DFT results

crystal; space group; case; method; remark; result
tetragonal PbYGaCl6; No. 102; -; HSE; -; "calculated lowest direct bandgap 4.03 eV; calculated E_g^SOC 3.38 eV; calculated spin-orbit-corrected direct band-gap energy 3.46 eV"
Pd8Si2P; P-1; neutral Pd-on-Si antisite, 33-atom cell; r²SCAN; -; "mean outward relaxation of the nearest neighbours around the defect 0.133 Å; maximum change in position of a host atom 0.372 Å"
cubic iridium oxide (IrO2); No. 205; -; revTPSS; doubtful: the average over energy may be far from the value at the Fermi level itself, and can even change the other way; DOS near E_F (about ±0.4 eV) 0.625 states/eV per atom
Y2Ni2O7; Fd-3m; -; B3LYP; -; formation energy -2.24 eV/atom
α-boron suboxide; -; vacant boron site (Va_B), Wyckoff position 18h (0.16, 0.84, 0.14); r²SCAN with HSE06 band edges; -; "unpaired-electron count n_unp at a net charge of +1 0.00; unpaired-electron count n_unp at a net charge of 0 1; unpaired-electron count n_unp at a net charge of -1 0.00"
amorphous Si72Li28 oxide; -; -; r²SCAN+rVV10; "a learned potential made the glass; this method failed its lab check; its conductivities tend to be low"; "κ_AF at 100 K 0.455 W/m·K; κ_AF at 150 K 0.645 W/m·K; κ_AF at 200 K 0.780 W/m·K; κ_AF at 250 K 0.878 W/m·K; κ_AF at 400 K 1.05 W/m·K; κ_AF at 500 K 1.11 W/m·K"
tetragonal TaV2Ga2; No. 127; -; r²SCAN; -; electronic density of states at the Fermi level N(E_F) 0.39 per eV per atom
Ba2Zn; I4/mmm; -; r²SCAN+rVV10; -; "absorptive part of the interband relative permittivity at 3 eV 5.8; absorptive part of the interband relative permittivity at 5 eV 2.9"
orthorhombic MnNiRh3; No. 62; -; r²SCAN; -; "mean Bader atomic volume of manganese 9.8 Å^3; mean Bader atomic volume of nickel 10.8 Å^3; mean Bader atomic volume of rhodium 15.0 Å^3"
orthorhombic Hf6C4P; No. 63; -; r²SCAN; -; calculated band gap E_g 0.00 eV
tetragonal MnPd5Zn4; No. 123; -; r²SCAN + SOC; -; "magnetocrystalline anisotropy K -0.19 MJ/m³; magnetic anisotropy energy (MAE) -0.16 meV per magnetic atom"
triclinic Mn2Ti3V(PO4)6; No. 1; -; r²SCAN+U; -; calculated band gap E_g 0.81 eV